Computed values

[r2SCAN+rVV10] La2Ge2Se (R-3m): number of 5d electrons per lanthanum atom in filled states = 2.1, number of 4f electrons per lanthanum atom in filled states = 0.2, barycentre of the filled part of the La 4f band referenced to the Fermi energy = -2.00 eV, number of 4s electrons per germanium atom in filled states = 1.3, barycentre of the filled part of the Ge 4s band referenced to the Fermi energy = -8.85 eV, number of 4p electrons per germanium atom in filled states = 2.7
[r²SCAN] Li3Mn2HfSe6 (lithium manganese hafnium selenide) (C2/m): number of 3d electrons per manganese atom in filled states = 5.3, barycentre of the filled part of the Mn 3d band referenced to the Fermi energy = -3.24 eV, number of 5d electrons per hafnium atom in filled states = 2.6, number of 4p electrons per selenium atom in filled states = 4.9, barycentre of the filled part of the Se 4p band referenced to the Fermi energy = -2.86 eV
[r²SCAN] Ca3Mg4Au4 intermetallic (Immm): number of 5d electrons per gold atom in filled states = 9.8, barycentre of the filled part of the Au 5d band referenced to the Fermi energy = -5.01 eV
[r²SCAN] Sr4Au intermetallic (I4/m): number of 5d electrons per gold atom in filled states = 9.9, barycentre of the filled part of the Au 5d band referenced to the Fermi energy = -4.52 eV
[r²SCAN] TaVW6 intermetallic (P4/mmm): number of 5d electrons per tantalum atom in filled states = 4.0, barycentre of the filled part of the Ta 5d band referenced to the Fermi energy = -2.59 eV, number of 3d electrons per vanadium atom in filled states = 3.9, barycentre of the filled part of the V 3d band referenced to the Fermi energy = -1.72 eV, number of 5d electrons per tungsten atom in filled states = 5.0, barycentre of the filled part of the W 5d band referenced to the Fermi energy = -2.65 eV
[r²SCAN] NiInZrS3 (nickel indium zirconium sulfide) (P-1): number of 3d electrons per nickel atom in filled states = 8.7, barycentre of the filled part of the Ni 3d band referenced to the Fermi energy = -2.04 eV, number of 5s electrons per indium atom in filled states = 1.8, barycentre of the filled part of the In 5s band referenced to the Fermi energy = -3.34 eV, number of 5p electrons per indium atom in filled states = 1.0, number of 4d electrons per zirconium atom in filled states = 2.8
[r²SCAN] FeBe4Al (F-43m): number of 3d electrons per iron atom in filled states = 6.8, barycentre of the filled part of the Fe 3d band referenced to the Fermi energy = -1.93 eV, number of 3p electrons per aluminum atom in filled states = 1.8, barycentre of the filled part of the Al 3p band referenced to the Fermi energy = -4.53 eV
[r²SCAN] Mg4InSn intermetallic (P4/mmm): number of 5s electrons per indium atom in filled states = 1.6, barycentre of the filled part of the In 5s band referenced to the Fermi energy = -5.82 eV, number of 5p electrons per indium atom in filled states = 3.9, barycentre of the filled part of the In 5p band referenced to the Fermi energy = -1.78 eV, number of 5s electrons per tin atom in filled states = 1.7, barycentre of the filled part of the Sn 5s band referenced to the Fermi energy = -7.62 eV
[r²SCAN] ScZr2Al (Cmcm): number of 3d electrons per scandium atom in filled states = 1.8, barycentre of the filled part of the Sc 3d band referenced to the Fermi energy = -1.19 eV, number of 4d electrons per zirconium atom in filled states = 3.2, barycentre of the filled part of the Zr 4d band referenced to the Fermi energy = -1.29 eV, number of 3p electrons per aluminum atom in filled states = 2.5, barycentre of the filled part of the Al 3p band referenced to the Fermi energy = -2.08 eV
[r²SCAN] Fe2PdPt3 (Fddd): number of 3d electrons per iron atom in filled states = 6.4, barycentre of the filled part of the Fe 3d band referenced to the Fermi energy = -3.63 eV, number of 4d electrons per palladium atom in filled states = 9.3, barycentre of the filled part of the Pd 4d band referenced to the Fermi energy = -3.31 eV, number of 5d electrons per platinum atom in filled states = 9.0, barycentre of the filled part of the Pt 5d band referenced to the Fermi energy = -3.53 eV
[r²SCAN] Y2Au3Ga5 intermetallic (Cmc2_1): number of 4d electrons per yttrium atom in filled states = 2.2, barycentre of the filled part of the Y 4d band referenced to the Fermi energy = -2.84 eV, number of 5d electrons per gold atom in filled states = 9.5, barycentre of the filled part of the Au 5d band referenced to the Fermi energy = -5.57 eV, number of 4s electrons per gallium atom in filled states = 1.2, barycentre of the filled part of the Ga 4s band referenced to the Fermi energy = -6.63 eV
[r²SCAN] IrCuGa4 (I41/amd): number of 4p electrons per gallium atom in filled states = 2.0, barycentre of the filled part of the Ga 4p band referenced to the Fermi energy = -3.89 eV
[r2SCAN+U] Tl2InVF6 (thallium indium vanadium fluoride) (P-1): number of 6s electrons per thallium atom in filled states = 1.8, barycentre of the filled part of the Tl 6s band referenced to the valence band edge Ev = -3.99 eV, number of 6p electrons per thallium atom in filled states = 0.5, barycentre of the filled part of the Tl 6p band referenced to the valence band edge Ev = -4.46 eV, number of 5s electrons per indium atom in filled states = 1.7, barycentre of the filled part of the In 5s band referenced to the valence band edge Ev = -2.00 eV
[r²SCAN] La5Rh2 intermetallic (C2/c): number of 5d electrons per lanthanum atom in filled states = 2.2, barycentre of the filled part of the La 5d band referenced to the Fermi energy = -1.55 eV, number of 4f electrons per lanthanum atom in filled states = 0.1, barycentre of the filled part of the La 4f band referenced to the Fermi energy = -1.70 eV, number of 4d electrons per rhodium atom in filled states = 8.3, barycentre of the filled part of the Rh 4d band referenced to the Fermi energy = -2.66 eV
[r²SCAN] NiIr2Pt intermetallic (P4mm): number of 3d electrons per nickel atom in filled states = 8.7, barycentre of the filled part of the Ni 3d band referenced to the Fermi energy = -1.92 eV, number of 5d electrons per iridium atom in filled states = 7.9, barycentre of the filled part of the Ir 5d band referenced to the Fermi energy = -3.89 eV, number of 5d electrons per platinum atom in filled states = 8.9, barycentre of the filled part of the Pt 5d band referenced to the Fermi energy = -3.92 eV
[r²SCAN] Sr2In intermetallic (Cmcm): number of 5s electrons per indium atom in filled states = 1.7, barycentre of the filled part of the In 5s band referenced to the Fermi energy = -5.10 eV, number of 5p electrons per indium atom in filled states = 2.9, barycentre of the filled part of the In 5p band referenced to the Fermi energy = -1.13 eV